r2SCAN+D4 run on BiSbTeSe2 (R3m) finished: unit-cell volume (hexagonal axes) = 453.4 Å³, number of atoms in the cell = 15
PBEsol run on NaRhSe2 (R3m) finished: unit cell volume (hexagonal axes) = 264.9 Å³, number of formula units Z = 3
r2SCAN run on CsP2 (R-3m) finished: volume of the conventional unit cell (hexagonal axes) = 917.5 Å³, number of atoms in the cell = 27
PET-OMAD-S (machine-learned potential) run on Mg3GeSe4 (I-42m) finished: cell volume V (Z = 2) = 438.1 Å³
r2SCAN run on Fe2Co (C2/m) finished: unit cell volume = 69.07 Å³, number of atoms in the cell = 6, volume per atom = 11.51 Å³
r2SCAN+rVV10 run on Ni2Cu2Zn3Ge (P4/mmm) finished: cell volume V (Z = 1) = 96.32 Å³
LDA run on ordered Mg0.5Zn0.5S0.25Te0.75 (Pmm2) finished: conventional cell volume (8 atoms) = 219.2 Å³
r2SCAN run on CoPt7Si2 (I4/mmm) finished: unit cell volume (20 atoms) = 302.5 Å³
r2SCAN run on MnHf3N3 (P4/mmm) finished: volume of the unit cell (Z = 1) = 83.37 Å³
optB88-vdW run on CdHgSe2 (P3m1) finished: cell volume V = 235.0 Å³, number of formula units Z = 2, volume per atom = 29.37 Å³
r2SCAN+rVV10 run on YInPt2O7 (Imma) finished: cell volume = 510.2 Å³, number of formula units Z = 4
LDA run on zinc-blende SiGe finished: conventional cell volume = 164.7 Å³, number of formula units Z = 4, volume per atom = 20.59 Å³
LDA run on RbCdBiBr2Cl4 (C2) finished: volume of the conventional unit cell (18 atoms) = 568.6 Å³
PET-MAD-S 1.6 (machine-learned potential) run on CsRbCd2P2 (P4mm) finished: volume of the conventional unit cell = 172.9 Å³, number of formula units Z = 1, volume per atom = 28.82 Å³
PET-MAD-S 1.6 (machine-learned potential) run on Cs2ZnSnTe4 (I-42m) finished: cell volume V (Z = 2) = 619.3 Å³, volume per atom = 38.71 Å³
PBE run on Pb2TiNbO6 (P4/mmm) finished: unit cell volume (Z = 1) = 130.5 Å³, volume per atom = 13.05 Å³
PET-OMat-S (machine-learned potential) run on Ta4Au (Fmmm) finished: volume of the conventional unit cell (Z = 4) = 360.8 Å³
r2SCAN+D4 run on Lu2SbS3Br3 (P21/m) finished: unit cell volume = 517.7 Å³, number of atoms in the cell = 18
r2SCAN+SOC run on Sn4SiGe5 (R3m) finished: unit cell volume (hexagonal axes) = 816.8 Å³, number of formula units Z = 3
r2SCAN run on IrSi (P63/mmc) finished: unit cell volume = 60.07 Å³, number of formula units Z = 2
CHGNet 0.3.0 (machine-learned potential) run on HfNbTi2O8 (Cmmm) finished: volume of the conventional unit cell (Z = 2) = 279.0 Å³
PBEsol run on NaRbTe (F-43m) finished: unit cell volume = 500.0 Å³, number of atoms in the cell = 12, volume per atom = 41.67 Å³
LAK run on cubic antiperovskite Ca3NSb finished: unit cell volume (5 atoms) = 116.8 Å³
r2SCAN+rVV10 run on Y2AlTe (Cmcm) finished: volume of the unit cell = 432.6 Å³, number of formula units Z = 4